Simulation summary

Im-3m Cs(111) on P63/mmc MoS2(0001) by r2SCAN+rVV10 (remark: this method failed a lab check: work of separation) → work of separation per unit area 0.56 J/m²
potassium sodium fluoride (K4NaF6) (R-3c) by r2SCAN → N(E_F) 0.93 per eV per atom
cobalt platinum oxide (CoPt3O6) (Cmmm), at 2 GPa by HSE06 (remark: not the ground state) → theoretical energy gap 1.30 eV
Hf-Al compound HfAl12 (Fm-3m) by PBEsol → cell volume per atom 24.3 Å³/atom
sodium strontium magnesium fluoride (NaSrMg2F7) (Imma) by r2SCAN → principal component of the electric field gradient at the sodium site -1.91 ×10²¹ V/m², EFG asymmetry (Na) 0.19, magnitude of the Na quadrupole coupling constant 4.80 MHz, max. NQR freq. (Na) 2.41 MHz, principal component of the electric field gradient at the strontium site -5.69 ×10²¹ V/m², EFG asymmetry (Sr) 0.46
ordered Mg0.25Zn0.75O (Pmn21), (210) surface by r2SCAN → specific surface energy 1.20 J/m²
stannous oxide (Cmce) by r2SCAN+rVV10 (remark: has imaginary modes) → minimum phonon frequency (negative if imaginary) -197 1/cm, maximum phonon wavenumber 576 1/cm, zone-center wavenumber ν_LO of the highest longitudinal mode 576 1/cm
aluminum titanium oxide (AlTi15O32) (Amm2) by r2SCAN+U → ρ 3.82 g/cm3, energy relative to competing phases 31 meV atom⁻¹
Hf-Cu-In compound Hf2CuIn (P4/mmm) by HSE06 → frequency of the lowest Γ-point optical mode (negative values denote imaginary frequencies) 76.79 1/cm
thallium yttrium selenide (Tl9YSe6) (I4/m) by r2SCAN+rVV10 → distance to the convex hull 13 meV atom⁻¹, cohesion energy 3.32 eV atom⁻¹, ρ 8.70 g/cm3, formation energy with SOC -0.644 eV atom⁻¹
rock-salt barium monoxide (Fm-3m), substitutional C on the O site (C_O) by r2SCAN with HSE06 band edges (remark: further charges may be stable) → number of unpaired electrons in the +4 charge state 0.00, number of unpaired electrons in the 0 charge state 2, number of unpaired electrons in the -1 charge state 1
silver nickel vanadium sulfide (AgNi2VS4) (P-42m), -1.2% uniaxial strain along [110] by OFR2 → electronic density of states near the Fermi level (within about 0.2 eV) 0.640 states/eV per atom, near-E_F spin polarization -78.66 %, max. atomic spin moment m_s 0.635 μ_B